formula  space group  case  functional  remark  computed band-gap energy [eV]
CsZnBr3 (110) surface  C2/m  7.7 Å film  r²SCAN  -  4.63
KSnBr3 (potassium tin tribromide)  Cmcm  -  HSE  -  2.73
Ca2ThS4  Cmmm  -  r2SCAN+D3(BJ)-ATM  -  2.75
VNi3P3  Pbam  -  GGA-PBEsol  -  0.00
TaHfInC  P-6m2  -  MS0  -  0.00
Ni3(AsO4)2 (trinickel bis(arsenate))  Cmce  -  HSE  -  4.16
C32H36N8O2Tl2  P-1  -  HSE  -  5.41
NdAlO3 (neodymium aluminum oxide)  Cmcm  -  r²SCAN  4f levels left out  4.80
Te2Se  R3m  -2.4% biaxial strain in the (0001) plane  PBEsol+D3(BJ)  -  0.40
In2VCl2F2  C2/m  -  r2SCAN+U+rVV10  -  1.30
Bi2MgMnSe4Br2  C2/m  -  HSE  -  1.99
NpI2Br  C2/m  -  HSE  -  2.39
Hf2Ti2BiSb  I4mm  -  DFT-LDA  -  0.00
Ca4OCl6  P63mc  -  HSE  -  6.78
BaO2 (barium dioxide)  Cmcm  -  GGA-PBEsol  -  2.57
CaZrSb2  R3m  -  HSE  -  0.00